Calculated properties

Formula & Space group & Method & Result & measured \\
\hline
Cs₂NiVSe₄ & C2/c & r2SCAN+rVV10 shifted to the HSE06 gap & refractive index in the long-wavelength limit 2.35; high-frequency dielectric constant 5.51; n(589 nm) 2.53; Δn (long-wavelength limit) 0.395; birefringence at 589 nm 0.579; direct optical absorption onset E_onset at 1 μm⁻¹ 1.97 eV & - \\
pyrite-type ZnF₂ & - & r2SCAN shifted to the HSE06 gap & refractive index in the long-wavelength limit 1.55; high-frequency dielectric constant 2.40; n(589 nm) 1.56; constringence 84; direct optical absorption onset E_onset at 1 μm⁻¹ 7.07 eV; computed onset–gap separation (E_onset − E_gap) 0.99 eV & ZnF2 (rutile, P42/mnm): refractive index = 1.497 (single crystal) \\
C₂₂H₁₈N₄O₆ & P-1 & r2SCAN+rVV10 shifted to the HSE06 gap & refractive index in the long-wavelength limit 1.90; high-frequency dielectric constant 3.63; n(589 nm) 2.01; Δn (long-wavelength limit) 0.642; birefringence at 589 nm 0.803; constringence 9.2 & - \\
SiTeCl & C2/m & r2SCAN+rVV10 shifted to the HSE06 gap & refractive index in the long-wavelength limit 2.30; high-frequency dielectric constant 5.30; n(589 nm) 2.46; Δn (long-wavelength limit) 0.533; birefringence at 589 nm 0.686; direct optical absorption onset E_onset at 1 μm⁻¹ 2.99 eV & - \\
BaCu₂Sb₂Se₆ & P-1 & r2SCAN+rVV10 shifted to the HSE06 gap & refractive index in the long-wavelength limit 3.30; high-frequency dielectric constant 10.9; n(589 nm) 3.44; Δn (long-wavelength limit) 0.668; birefringence at 589 nm 0.529; direct optical absorption onset E_onset at 1 μm⁻¹ 1.02 eV & - \\
Nb₂P₄O₁₅ & P-1 & r2SCAN shifted to the HSE06 gap & refractive index in the long-wavelength limit 1.68; high-frequency dielectric constant 2.83; n(589 nm) 1.71; Δn (long-wavelength limit) 0.059; birefringence at 589 nm 0.062; constringence 42 & - \\
La₂(HPO₃)₃ & Pnma & r2SCAN shifted to the HSE06 gap & refractive index in the long-wavelength limit 1.69; high-frequency dielectric constant 2.86; n(589 nm) 1.71; Δn (long-wavelength limit) 0.018; birefringence at 589 nm 0.019; constringence 68 & - \\
Sr₂PbV₂O₈ & R3m & r2SCAN shifted to the HSE06 gap & refractive index in the long-wavelength limit 2.10; high-frequency dielectric constant 4.41; n(589 nm) 2.16; Δn (long-wavelength limit) 0.029; birefringence at 589 nm 0.029; constringence 25 & - \\